First-principles data

Ni3Au2CuSn6 (space group P-3m1) by DFT-PBEsol => unit cell volume (Z = 1) 223.4 Å³
In2Ga2AsSb3 (space group P3m1) by r²SCAN+SOC => unit cell volume 243.8 Å³, number of formula units Z 1
CaScAl3O7 (space group P21) by DFT-HSE06 => unit cell volume (Z = 2) 291.6 Å³
YCo5 (space group P6/mmm) by DFT-r2SCAN => unit cell volume (6 atoms) 82.50 Å³, volume per atom 13.75 Å³
KNaB2O4 (space group C2) by DFT-HSE06 => unit cell volume 623.0 Å³, number of formula units Z 6
AuAg (space group Pmmn) by DFT (LDA) => unit cell volume (4 atoms) 65.85 Å³
Y5Zr3N8 (space group R-3m) by DFT-r2SCAN => unit cell volume (hexagonal axes) 647.1 Å³, number of formula units Z 3, volume per atom 13.48 Å³
Ni2Cu2Zn3 (space group Cmmm) by DFT-r2SCAN => unit cell volume 168.1 Å³, number of atoms in the cell 14
Eu6In2HCl (space group Fm-3m) by DFT-r2SCAN => unit cell volume (Z = 4) 1179 Å³
Ta9W12SnBi (space group P4/nmm) by DFT-r2SCAN => unit cell volume 817.0 Å³, number of formula units Z 2
Ce2Sc2Si2N (space group I4/mmm) by DFT-PBE => unit cell volume 291.1 Å³, number of atoms in the cell 14
PZT 50/50 (Pb2ZrTiO6) (space group P4/mmm) by DFT (LDA) => unit cell volume (10 atoms) 128.9 Å³, volume per atom 12.89 Å³
Cd5S2Se3 (space group R3m) by BLYP+D3 => unit cell volume (hexagonal axes, 30 atoms) 812.6 Å³
Sc6RuTe2 (space group P-62m) by DFT-PBEsol => unit cell volume (9 atoms) 192.1 Å³, volume per atom 21.34 Å³
Zn2MoO4(SeO3) (space group P21) by optB88-vdW => unit cell volume 311.1 Å³, number of atoms in the cell 22
coesite (silica) (space group C2/c) by rigid-ion Morse (force field) => unit cell volume (48 atoms) 554.6 Å³